r²SCAN predicts that Ba₂Cu₂SeSF₂ [P4mm] has a Ba root mean square displacement (1D RMSD) at 298 K of 0.095 Å, a Cu root mean square displacement (1D RMSD) at 298 K of 0.170 Å, a Se root mean square displacement (1D RMSD) at 298 K of 0.105 Å, a S root mean square displacement (1D RMSD) at 298 K of 0.112 Å and a F root mean square displacement (1D RMSD) at 298 K of 0.109 Å.